r2SCAN run on ZnS (space group P3m1, No. 156) finished: conduction-band density-of-states effective mass = 0.20 m₀, 300 K effective density of conduction-band states NC = 2.3e+18 cm^-3, energy difference between the first and second conduction bands = 0.01 eV, effective mass of holes = 1.3 m₀, effective hole mass for density of states calculations = 1.8 m₀, hole effective density of states (Nv) at room temperature = 6.3e+19 cm^-3; vs lab value: ZnS (phase not stated): hole mass 0.58 m_e
r2SCAN+rVV10 run on C7H7CuINO (space group P212121) finished: conduction-band density-of-states effective mass = 6.9 m₀, 300 K effective density of conduction-band states NC = 4.5e+20 cm^-3, energy difference between the first and second conduction bands = 0.00 eV, effective mass of holes = 1.2 m₀, effective hole mass for density of states calculations = 3.6 m₀, hole effective density of states (Nv) at room temperature = 1.7e+20 cm^-3
r2SCAN run on AlInCu2Se2S2 (space group P1, No. 1) finished: conduction-band density-of-states effective mass = 0.16 m₀, 300 K effective density of conduction-band states NC = 1.6e+18 cm^-3, energy difference between the first and second conduction bands = 1.31 eV, effective mass of holes = 0.95 m₀, effective hole mass for density of states calculations = 1.6 m₀, hole effective density of states (Nv) at room temperature = 5.1e+19 cm^-3
r2SCAN+U run on ReCrLaO6 (space group P-31c, No. 163) finished: conduction-band density-of-states effective mass = 2.2 m₀, 300 K effective density of conduction-band states NC = 8e+19 cm^-3, energy separation to the next conduction band of the same spin = 0.10 eV, effective mass of holes = 14 m₀, effective hole mass for density of states calculations = 11 m₀, hole effective density of states (Nv) at room temperature = 8.9e+20 cm^-3
r2SCAN run on ZnY2O4 (space group Fd-3m, No. 227) finished: conduction-band density-of-states effective mass = 0.37 m₀, 300 K effective density of conduction-band states NC = 5.7e+18 cm^-3, energy difference between the first and second conduction bands = 1.58 eV, effective mass of holes = 2.4 m₀, effective hole mass for density of states calculations = 6.4 m₀, hole effective density of states (Nv) at room temperature = 4e+20 cm^-3
r2SCAN run on PdSb2O6 (space group P-31m, No. 162) finished: conduction-band density-of-states effective mass = 7.3 m₀, 300 K effective density of conduction-band states NC = 5e+20 cm^-3, energy separation to the next conduction band of the same spin = 0.15 eV, effective mass of holes = 8.5 m₀, effective hole mass for density of states calculations = 22 m₀, hole effective density of states (Nv) at room temperature = 2.5e+21 cm^-3
r2SCAN run on PuK3Cs2O6 (space group C2/m, No. 12) finished: conduction-band density-of-states effective mass = 11 m₀, 300 K effective density of conduction-band states NC = 9.4e+20 cm^-3, energy separation to the next conduction band of the same spin = 0.00 eV, energy distance to the bottom of the conduction band of opposite spin = 0.17 eV, effective mass of holes = 7.0 m₀, effective hole mass for density of states calculations = 9.5 m₀
r2SCAN run on Cs3NaAg2F9 (space group P-3m1) finished: conduction-band density-of-states effective mass = 5.3 m₀, 300 K effective density of conduction-band states NC = 3.1e+20 cm^-3, energy separation to the next conduction band of the same spin = 0.01 eV, effective mass of holes = 5.7 m₀, effective hole mass for density of states calculations = 7.1 m₀, hole effective density of states (Nv) at room temperature = 4.8e+20 cm^-3
r2SCAN+U run on Fe4Y3GdO12 (space group Pm, No. 6) finished: conduction-band density-of-states effective mass = 3.4 m₀, 300 K effective density of conduction-band states NC = 1.6e+20 cm^-3, energy separation to the next conduction band of the same spin = 0.01 eV, energy distance to the bottom of the conduction band of opposite spin = 0.01 eV, effective mass of holes = 2.6 m₀, effective hole mass for density of states calculations = 2.9 m₀
r2SCAN run on LaAsO3 (space group R3m, No. 160) finished: conduction-band density-of-states effective mass = 2.4 m₀, 300 K effective density of conduction-band states NC = 9.2e+19 cm^-3, energy difference between the first and second conduction bands = 0.73 eV, effective mass of holes = 9.3 m₀, effective hole mass for density of states calculations = 30 m₀, hole effective density of states (Nv) at room temperature = 4.2e+21 cm^-3
r2SCAN+rVV10 run on CdMg2K3Cl9 (space group P-3m1, No. 164) finished: conduction-band density-of-states effective mass = 0.40 m₀, 300 K effective density of conduction-band states NC = 6.3e+18 cm^-3, energy difference between the first and second conduction bands = 1.80 eV, effective mass of holes = 1.9 m₀, effective hole mass for density of states calculations = 7.4 m₀, hole effective density of states (Nv) at room temperature = 5e+20 cm^-3
r2SCAN run on Rb2MgH4 (space group Pnma) finished: conduction-band density-of-states effective mass = 1.9 m₀, 300 K effective density of conduction-band states NC = 6.7e+19 cm^-3, energy difference between the first and second conduction bands = 0.00 eV, effective mass of holes = 2.6 m₀, effective hole mass for density of states calculations = 4.5 m₀, hole effective density of states (Nv) at room temperature = 2.4e+20 cm^-3
r2SCAN run on Th2Cu3K3S7 (space group Cmcm, No. 63) finished: conduction-band density-of-states effective mass = 1.7 m₀, 300 K effective density of conduction-band states NC = 5.6e+19 cm^-3, energy difference between the first and second conduction bands = 0.00 eV, effective mass of holes = 1.7 m₀, effective hole mass for density of states calculations = 4.6 m₀, hole effective density of states (Nv) at room temperature = 2.5e+20 cm^-3
r2SCAN run on KTaP2O8 (space group P-3, No. 147) finished: conduction-band density-of-states effective mass = 11 m₀, 300 K effective density of conduction-band states NC = 9.7e+20 cm^-3, energy difference between the first and second conduction bands = 0.06 eV, effective mass of holes = 5.6 m₀, effective hole mass for density of states calculations = 12 m₀, hole effective density of states (Nv) at room temperature = 1e+21 cm^-3
r2SCAN+rVV10 run on Zr3BrCl7 (space group P3m1, No. 156) finished: conduction-band density-of-states effective mass = 7.3 m₀, 300 K effective density of conduction-band states NC = 4.9e+20 cm^-3, energy separation to the next conduction band of the same spin = 0.05 eV, effective hole mass for density of states calculations = 22 m₀, hole effective density of states (Nv) at room temperature = 2.6e+21 cm^-3, VB1–VB2 splitting in the spin channel of the VBM = 0.04 eV
r2SCAN+rVV10 run on TaBaSbS6 (space group P312, No. 149) finished: conduction-band density-of-states effective mass = 0.42 m₀, 300 K effective density of conduction-band states NC = 6.9e+18 cm^-3, energy difference between the first and second conduction bands = 1.80 eV, effective mass of holes = 1.7 m₀, effective hole mass for density of states calculations = 3.3 m₀, hole effective density of states (Nv) at room temperature = 1.5e+20 cm^-3
r2SCAN run on UGd2N4 (space group Pbam, No. 55) finished: conduction-band density-of-states effective mass = 5.8 m₀, 300 K effective density of conduction-band states NC = 3.5e+20 cm^-3, energy separation to the next conduction band of the same spin = 0.00 eV, effective mass of holes = 1.4 m₀, effective hole mass for density of states calculations = 1.4 m₀, hole effective density of states (Nv) at room temperature = 4.1e+19 cm^-3
r2SCAN run on Cd3Sr4Li2P6 (space group Cmcm, No. 63) finished: conduction-band density-of-states effective mass = 1.2 m₀, 300 K effective density of conduction-band states NC = 3.4e+19 cm^-3, energy difference between the first and second conduction bands = 0.00 eV, effective mass of holes = 0.55 m₀, effective hole mass for density of states calculations = 0.94 m₀, hole effective density of states (Nv) at room temperature = 2.3e+19 cm^-3
r2SCAN+rVV10 run on BeMgTe2 (space group P-4m2, No. 115) finished: conduction-band density-of-states effective mass = 1.0 m₀, 300 K effective density of conduction-band states NC = 2.5e+19 cm^-3, energy difference between the first and second conduction bands = 0.00 eV, effective mass of holes = 0.58 m₀, effective hole mass for density of states calculations = 1.6 m₀, hole effective density of states (Nv) at room temperature = 5.3e+19 cm^-3
r2SCAN run on Al2MgO4 (space group R3m, No. 160) finished: conduction-band density-of-states effective mass = 0.48 m₀, 300 K effective density of conduction-band states NC = 8.4e+18 cm^-3, energy difference between the first and second conduction bands = 0.53 eV, effective mass of holes = 6.9 m₀, effective hole mass for density of states calculations = 12 m₀, hole effective density of states (Nv) at room temperature = 1e+21 cm^-3
r2SCAN run on RbCdB3O6 (space group C2/c) finished: conduction-band density-of-states effective mass = 0.59 m₀, 300 K effective density of conduction-band states NC = 1.1e+19 cm^-3, energy difference between the first and second conduction bands = 1.04 eV, effective mass of holes = 3.5 m₀, effective hole mass for density of states calculations = 6.1 m₀, hole effective density of states (Nv) at room temperature = 3.8e+20 cm^-3
r2SCAN+rVV10 run on HgLiCsTe2 (space group I-4m2, No. 119) finished: conduction-band density-of-states effective mass = 0.16 m₀, 300 K effective density of conduction-band states NC = 1.6e+18 cm^-3, energy difference between the first and second conduction bands = 1.83 eV, effective mass of holes = 0.93 m₀, effective hole mass for density of states calculations = 1.2 m₀, hole effective density of states (Nv) at room temperature = 3.4e+19 cm^-3
r2SCAN+rVV10 run on BaSn3S4 (space group Cmcm) finished: conduction-band density-of-states effective mass = 0.35 m₀, 300 K effective density of conduction-band states NC = 5.2e+18 cm^-3, energy difference between the first and second conduction bands = 0.20 eV, effective mass of holes = 0.23 m₀, effective hole mass for density of states calculations = 0.26 m₀, hole effective density of states (Nv) at room temperature = 3.3e+18 cm^-3
r2SCAN+rVV10 run on RuBr3Cl (space group Cmcm, No. 63) finished: conduction-band density-of-states effective mass = 6.7 m₀, 300 K effective density of conduction-band states NC = 4.3e+20 cm^-3, energy separation to the next conduction band of the same spin = 0.00 eV, effective mass of holes = 3.8 m₀, effective hole mass for density of states calculations = 10 m₀, hole effective density of states (Nv) at room temperature = 8.4e+20 cm^-3
r2SCAN+rVV10 run on K2Li2SnTe4 (space group Fmm2) finished: conduction-band density-of-states effective mass = 0.48 m₀, 300 K effective density of conduction-band states NC = 8.2e+18 cm^-3, energy difference between the first and second conduction bands = 1.99 eV, effective mass of holes = 0.77 m₀, effective hole mass for density of states calculations = 1.4 m₀, hole effective density of states (Nv) at room temperature = 4e+19 cm^-3
r2SCAN+rVV10 run on C6H24N4O8 (space group P-1, No. 2) finished: conduction-band density-of-states effective mass = 2.9 m₀, 300 K effective density of conduction-band states NC = 1.3e+20 cm^-3, energy difference between the first and second conduction bands = 0.87 eV, effective mass of holes = 31 m₀, effective hole mass for density of states calculations = 19 m₀, hole effective density of states (Nv) at room temperature = 2.1e+21 cm^-3
r2SCAN run on CuAgNaF6 (space group P42nm, No. 102) finished: conduction-band density-of-states effective mass = 3.2 m₀, 300 K effective density of conduction-band states NC = 1.4e+20 cm^-3, energy separation to the next conduction band of the same spin = 0.49 eV, effective mass of holes = 6.1 m₀, effective hole mass for density of states calculations = 9.7 m₀, hole effective density of states (Nv) at room temperature = 7.5e+20 cm^-3
r2SCAN+U run on K3WF8 (space group Cmc21) finished: conduction-band density-of-states effective mass = 20 m₀, 300 K effective density of conduction-band states NC = 2.3e+21 cm^-3, energy separation to the next conduction band of the same spin = 0.00 eV, energy distance to the bottom of the conduction band of opposite spin = 0.59 eV, effective hole mass for density of states calculations = 14 m₀, hole effective density of states (Nv) at room temperature = 1.4e+21 cm^-3
r2SCAN run on LuRbO2 (space group P63/mmc, No. 194) finished: conduction-band density-of-states effective mass = 1.3 m₀, 300 K effective density of conduction-band states NC = 3.9e+19 cm^-3, energy difference between the first and second conduction bands = 0.56 eV, effective mass of holes = 2.3 m₀, effective hole mass for density of states calculations = 6.9 m₀, hole effective density of states (Nv) at room temperature = 4.5e+20 cm^-3
r2SCAN+rVV10 run on InMg2NaSe4 (space group I-42m, No. 121) finished: conduction-band density-of-states effective mass = 0.24 m₀, 300 K effective density of conduction-band states NC = 2.9e+18 cm^-3, energy difference between the first and second conduction bands = 1.25 eV, effective mass of holes = 1.8 m₀, effective hole mass for density of states calculations = 5.2 m₀, hole effective density of states (Nv) at room temperature = 3e+20 cm^-3
r2SCAN+U+rVV10 run on C22H34CoN2O20Zn (space group P-1, No. 2) finished: conduction-band density-of-states effective mass = 6.1 m₀, 300 K effective density of conduction-band states NC = 3.8e+20 cm^-3, energy separation to the next conduction band of the same spin = 0.01 eV, energy distance to the bottom of the conduction band of opposite spin = 0.00 eV, effective hole mass for density of states calculations = 9.8 m₀, hole effective density of states (Nv) at room temperature = 7.8e+20 cm^-3
r2SCAN+rVV10 run on tetragonal AgI (space group P4/nmm) finished: conduction-band density-of-states effective mass = 0.24 m₀, 300 K effective density of conduction-band states NC = 2.9e+18 cm^-3, energy difference between the first and second conduction bands = 2.58 eV, effective mass of holes = 0.74 m₀, effective hole mass for density of states calculations = 1.5 m₀, hole effective density of states (Nv) at room temperature = 4.4e+19 cm^-3